Calculated properties

According to HSE06, cubic LiMnIrH6 [F-43m, No. 216] has a theoretical smallest valence-to-conduction band separation at the same k-point of 4.19 eV and a theoretical energy gap including spin-orbit interaction of 3.58 eV.
At the HSE06 level, triclinic Mg2TcN3 [P-1, No. 2] shows a theoretical smallest valence-to-conduction band separation at the same k-point of 1.99 eV.
At the HSE06 level, orthorhombic Ca3GaAs3 [Pnma, No. 62] shows a theoretical smallest valence-to-conduction band separation at the same k-point of 1.02 eV, a theoretical energy gap including spin-orbit interaction of 0.94 eV, a theoretical density of 3.98 g/cm^3 and an energy above the lowest-energy combination of other phases of -34 meV/atom. Experimentally, Ca3GaAs3 (Pnma) has a density of 4.02 g/cm³ (orthorhombic, calculated from X-ray cell).
According to r2SCAN+rVV10, rhombohedral ordered K0.5Na0.5SnCl3 [R3, No. 146] has a theoretical smallest valence-to-conduction band separation at the same k-point of 3.63 eV.